Computed values

With r2SCAN, we obtain for MoSn11O24 (Pmmm, No. 47) a total spin moment per formula unit of 0.00 μB.